{"formula": "GaVTi4Te2", "sg": "No. 140", "xc": "r2SCAN", "unit cell volume (32 atoms) [Å³]": 547.2}
{"formula": "Mo4S7Te", "sg": "R3m", "xc": "HISS", "unit cell volume (hexagonal axes, 36 atoms) [Å³]": 675.7}
{"formula": "Ga2SeS", "sg": "R3m", "xc": "PET-OMAD-S (machine-learned potential)", "unit cell volume (hexagonal axes, 12 atoms) [Å³]": 235.8}
{"formula": "UNbO5", "sg": "Pbcm", "xc": "r2SCAN", "unit cell volume [Å³]": 395.6, "number of formula units Z": 4}
{"formula": "Mo2SnS8", "sg": "No. 164", "xc": "r²SCAN+D3(BJ)", "unit cell volume [Å³]": 281.1, "number of formula units Z": 1, "volume per atom [Å³]": 25.56}
{"formula": "Bi4Au4O4SeS3", "sg": "No. 44", "xc": "SevenNet-l3i5 (machine-learned potential)", "unit cell volume (32 atoms) [Å³]": 603.7}
{"formula": "Fe2LuYCGe2", "sg": "No. 8", "xc": "PBEsol", "unit cell volume [Å³]": 213.4, "number of atoms in the cell": 14}
{"formula": "RuZrSi", "sg": "No. 189", "xc": "r2SCAN", "unit cell volume [Å³]": 142.9, "number of formula units Z": 3, "volume per atom [Å³]": 15.88}
{"formula": "Fe3Cr4Sc2C3", "sg": "No. 15", "xc": "r2SCAN", "unit cell volume (48 atoms) [Å³]": 562.6}
{"formula": "NiFe3", "sg": "No. 123", "xc": "r2SCAN", "unit cell volume (4 atoms) [Å³]": 46.36}
{"formula": "Ba2Cu7Se6", "sg": "Amm2", "xc": "r2SCAN", "unit cell volume [Å³]": 624.3, "number of formula units Z": 2, "volume per atom [Å³]": 20.81}
{"formula": "Cu6AgIn", "sg": "P-6m2", "xc": "r2SCAN", "unit cell volume (Z = 1) [Å³]": 107.0}